{"formula": "Nb2FeNiSn2", "sg": "I-42d", "xc": "DFT-PBEsol", "cell volume (Z = 4) [Å³]": 414.4}
{"formula": "LiAlC2O6", "sg": "R-3", "xc": "DFT-PBEsol", "cell volume V (hexagonal axes, Z = 3) [Å³]": 260.6, "volume per atom [Å³]": 8.687}
{"formula": "MnBi2Se2Te2", "sg": "R-3m", "xc": "CHGNet 0.3.0+D3(BJ) (machine-learned potential)", "unit-cell volume (hexagonal axes, Z = 3) [Å³]": 579.7}
{"formula": "Cs4TeSeS4", "sg": "Cm", "xc": "PET-OMat-S (machine-learned potential)", "conventional cell volume (20 atoms) [Å³]": 765.6}
{"formula": "dhcp Co", "xc": "EAM (force field)", "cell volume V [Å³]": 44.92, "number of atoms in the cell": 4, "volume per atom [Å³]": 11.23}
{"formula": "NiRuCu2", "sg": "I4/mmm", "xc": "DFT-PBEsol", "volume of the conventional unit cell (Z = 2) [Å³]": 94.21}
{"formula": "K2MoO4", "sg": "C2/m", "xc": "DFT (r2SCAN)", "cell volume [Å³]": 506.5, "number of atoms in the cell": 28, "volume per atom [Å³]": 18.09}
{"formula": "NaCeO2", "sg": "I4_1/amd", "xc": "DFT (r2SCAN)", "unit cell volume (16 atoms) [Å³]": 250.4}
{"formula": "LaNi2Si2", "sg": "I4/mmm", "xc": "DFT (r2SCAN)", "unit-cell volume [Å³]": 162.8, "number of atoms in the cell": 10}
{"formula": "BeCd2HgSe4", "sg": "Pmm2", "xc": "PET-OMAD-S+D3(BJ) (machine-learned potential)", "unit cell volume [Å³]": 192.9, "number of atoms in the cell": 8, "volume per atom [Å³]": 24.11}
{"formula": "Ba2CaBiO6", "sg": "R-3", "xc": "DFT (r2SCAN)", "unit-cell volume (hexagonal axes) [Å³]": 484.6, "number of formula units Z": 3}
{"formula": "KNO", "sg": "Cmce", "xc": "r²SCANh", "volume of the unit cell [Å³]": 447.1, "number of atoms in the cell": 24}
{"formula": "NbVRu2", "sg": "P4/mmm", "xc": "DFT-PBEsol", "cell volume (Z = 1) [Å³]": 57.25}
{"formula": "GeSi4C", "sg": "Imm2", "xc": "GFN1-xTB (tight binding)", "volume of the conventional unit cell [Å³]": 222.5, "number of atoms in the cell": 12, "volume per atom [Å³]": 18.54}
{"formula": "CsVN2", "sg": "Fd-3m", "xc": "PET-OMat-S (machine-learned potential)", "volume of the conventional unit cell [Å³]": 592.6, "number of atoms in the cell": 32}
{"formula": "Sb2IrCoO6", "sg": "P4mm", "xc": "DFT (LDA)", "conventional cell volume [Å³]": 114.4, "number of formula units Z": 1}
{"formula": "Cs2MgZnTl2F8", "sg": "Amm2", "xc": "SevenNet-l3i5+D3(BJ) (machine-learned potential)", "unit-cell volume [Å³]": 512.2, "number of atoms in the cell": 28, "volume per atom [Å³]": 18.29}
{"formula": "Ni3Zn3Ga2", "sg": "Pmmm", "xc": "DFT-PBEsol", "conventional cell volume (Z = 1) [Å³]": 98.10, "volume per atom [Å³]": 12.26}
{"formula": "Ti2ZnGa3", "sg": "R-3m", "xc": "DFT (r2SCAN)", "unit cell volume (hexagonal axes, Z = 3) [Å³]": 271.2}
{"formula": "K2Sc9Te10", "sg": "P-3m1", "xc": "r²SCAN+rVV10", "unit-cell volume (21 atoms) [Å³]": 593.9}
{"formula": "WMo2NbO8", "sg": "P2/m", "xc": "DFT-PBEsol", "volume of the conventional unit cell (Z = 1) [Å³]": 132.4}
{"formula": "Ag6SO6", "sg": "R-3", "xc": "DFT-PBEsol", "conventional cell volume (hexagonal axes, Z = 3) [Å³]": 501.5, "volume per atom [Å³]": 12.86}
{"formula": "La2Sn2Te", "sg": "R-3m", "xc": "hybrid DFT (HSE06)", "conventional cell volume (hexagonal axes, 15 atoms) [Å³]": 482.3}
{"formula": "Al2TaNbO8", "sg": "Cm", "xc": "DFT-PBEsol", "unit cell volume (24 atoms) [Å³]": 282.3}
{"formula": "RaB2O3F2", "sg": "P31m", "xc": "hybrid DFT (HSE06)", "unit cell volume (8 atoms) [Å³]": 92.64}
{"formula": "CuMn2InS4", "sg": "I-42m", "xc": "hybrid DFT (HSE06)", "unit cell volume (Z = 2) [Å³]": 349.6}
{"formula": "Li3Zn", "sg": "Fm-3m", "xc": "WC", "unit cell volume [Å³]": 259.7, "number of atoms in the cell": 16}
{"formula": "FrK2Au3Bi2", "sg": "R-3m", "xc": "GAM", "conventional cell volume (hexagonal axes) [Å³]": 905.7, "number of atoms in the cell": 24, "volume per atom [Å³]": 37.74}
{"formula": "LuNpN2", "sg": "R-3m", "xc": "DFT (r2SCAN)", "conventional cell volume (hexagonal axes, Z = 3) [Å³]": 170.5}
{"formula": "YScGaN3", "sg": "P3m1", "xc": "DFT (r2SCAN)", "conventional cell volume [Å³]": 70.80, "number of formula units Z": 1}
{"formula": "La2AlSi", "sg": "P2_1/m", "xc": "PET-MAD-S 1.6 (machine-learned potential)", "volume of the unit cell [Å³]": 219.9, "number of atoms in the cell": 8, "volume per atom [Å³]": 27.49}
{"formula": "Rb2Mg(SeO3)2", "sg": "R-3m", "xc": "DFT (r2SCAN)", "conventional cell volume (hexagonal axes, 33 atoms) [Å³]": 523.7}